Computed values

According to MACE-MPA-0 (machine-learned potential), cubic Ba2ZrHfO6 [#225] has a cell volume of 605.6 Å³ and a number of formula units Z of 4.
At the GGA-PBEsol level, tetragonal LuVSe4 [#141] shows a conventional cell volume of 622.3 Å³, a number of atoms in the cell of 24 and a volume per atom of 25.93 Å³.
At the PET-OMAD-S (machine-learned potential) level, orthorhombic Mg2CuAl [#38] shows a unit cell volume (Z = 2) of 138.9 Å³.
At the GGA-PBEsol level, orthorhombic WAl4Si2 [#63] shows a volume of the conventional unit cell of 447.4 Å³ and a number of formula units Z of 4.
According to r²SCAN, rhombohedral Eu3SnZnTe5 [#160] has a unit cell volume (hexagonal axes) of 972.2 Å³ and a number of formula units Z of 3.
At the rev-vdW-DF2 level, tetragonal LaOI [#129] shows a unit cell volume of 157.2 Å³ and a number of formula units Z of 2.
At the PET-OMat-S (machine-learned potential) level, KLi4NBr2 [R-3m] shows a unit cell volume (hexagonal axes) of 448.6 Å³ and a number of atoms in the cell of 24.
According to r²SCAN, MnPd2Ga [I4/mmm] has a conventional cell volume (Z = 2) of 116.9 Å³ and a volume per atom of 14.61 Å³.
At the r2SCAN+rVV10 level, rhombohedral FeAlCl6 [#146] shows a cell volume V (hexagonal axes) of 539.3 Å³, a number of atoms in the cell of 24 and a volume per atom of 22.47 Å³.
At the PET-OMAD-S (machine-learned potential) level, tetragonal KCaBN2 [#119] shows a unit-cell volume of 201.8 Å³ and a number of formula units Z of 2.
According to r²SCAN, Ca2IrSi2 [C2/m] has a conventional cell volume of 409.4 Å³ and a number of formula units Z of 4.
According to GGA-PBEsol, monoclinic Zn3S2Se [#8] has a unit cell volume (Z = 4) of 486.5 Å³.
According to r²SCAN, monoclinic Na3Mn2P3 [#14] has a cell volume of 1239 Å³ and a number of formula units Z of 8.
According to MACE-MPA-0 (machine-learned potential), orthorhombic KNbO3 [#38] has a unit cell volume of 137.4 Å³ and a number of atoms in the cell of 10.
According to r²SCAN, CaSmPt2 [Amm2] has a unit-cell volume (8 atoms) of 183.5 Å³ and a volume per atom of 22.94 Å³.
At the SevenNet-0 (machine-learned potential) level, tetragonal YInN2 [#123] shows a unit-cell volume (Z = 1) of 55.89 Å³.
According to r²SCAN, orthorhombic TiMoAs2 [#26] has a unit cell volume of 133.7 Å³, a number of atoms in the cell of 8 and a volume per atom of 16.71 Å³.
According to PET-MAD-S 1.6 (machine-learned potential), Ag4CuAuN2Te8 [P-4] has a volume of the unit cell of 420.9 Å³ and a number of formula units Z of 1.
At the r²SCAN level, triclinic RbK2Si3B2O10Cl [#1] shows a volume of the unit cell of 263.5 Å³ and a number of formula units Z of 1.
According to GGA-PBE, ZrBr [P3m1] has a cell volume (Z = 2) of 111.8 Å³.
According to r2SCAN+rVV10, MoO(PO4) [P4/n] has a cell volume V (14 atoms) of 159.2 Å³ and a volume per atom of 11.37 Å³.
At the GGA-PBEsol level, tetragonal K2VCl5Br [#107] shows a unit cell volume of 458.1 Å³ and a number of formula units Z of 2.
At the HSE level, CuFeO2 [I41/a] shows a cell volume of 949.1 Å³ and a number of atoms in the cell of 64.
According to r²SCAN, monoclinic Ti4InGa [#12] has a cell volume of 207.3 Å³, a number of formula units Z of 2 and a volume per atom of 17.28 Å³.